1. RhRuBr6 in P-31m: r2SCAN+rVV10 mean atomic volume 26.9 Å³/atom
2. Ga₂SeS₂ in Cc, #9: HSEsol mean atomic volume 22.3 Å³/atom
3. Cr₂Ru₂C in P6₃/mmc, #194: r²SCAN mean atomic volume 11.2 Å³/atom
4. Mn2CrHf2N5 in R3m: r2SCAN+rVV10 mean atomic volume 10.8 Å³/atom